Computed values

Q: What does r2SCAN give for the (11-2) surface of PdPt2F9 [C2] (ending in PtF2 over F, from the bulk band edges)?
A: The surface electron affinity is 7.28 eV.

Q: What does r²SCAN with HSE06 band edges give for crystalline NbAlC2 on amorphous Al2O3 with 2 O/nm² between them (remark: a learned potential made the glass; doubtful)?
A: The hole barrier is 4.726 eV.